Calculated properties

MEAM (force field) gives CoPd3 [P4/mmm] (+2% biaxial strain in the (001) plane) an E_strained − E_unstrained of 7.853 meV per atom and a mean in-plane stress σ∥ (positive = tensile) of 4.275 GPa. r²SCAN+U gives triclinic CuTi3V2(PO4)6 [No. 1] an elastic tensor component C45 of 8.4 GPa, an elastic tensor component C46 of -9.1 GPa and an elastic tensor component C56 of 1.4 GPa. TM predicts that monoclinic lead vanadium oxide PbVO3 [No. 11] (ferromagnetic order) has a largest atomic spin magnetic moment of 0.978 μ_B. HSE06 gives tetragonal intermetallic IrPt4 [No. 87] ([110] axis strained uniaxially by -2%) a lowest optical phonon frequency at Γ (imaginary shown as negative) of 86.51 cm-1. r2SCAN predicts that tetragonal cerium palladium germanide CePd2Ge2 [No. 139] has a small-sphere absorption in water over the 400–700 nm range of 24 μm²/μm³ and a small-sphere absorption in water over the 700–1350 nm range of 6.1 μm²/μm³. r²SCAN+U and HSE06 gives triclinic Zn2MnSbO6 [No. 1] an ωLO,max of 754 cm-1. r2SCAN predicts that tetragonal intermetallic CrCo2Ni9 [No. 123] has a DOS near EF (about ±0.4 eV) of 1.068 states/eV per atom, a DOS spin polarization near EF of -36.47 % and a largest atomic spin magnetic moment of 2.761 μ_B. r2SCAN predicts that orthorhombic molybdenum cobalt boride MoCo2B4 [No. 71] has a small-sphere absorption in water over the 400–700 nm range of 13 μm²/μm³ and a small-sphere absorption in water over the 700–1350 nm range of 3.8 μm²/μm³.